trigonal LaCoSeO6 in P312 was studied in r2SCAN+U, where its conduction-band effective mass parallel to the ab plane equals 1.5 m_0 and its me* along c equals 2.7 m_0.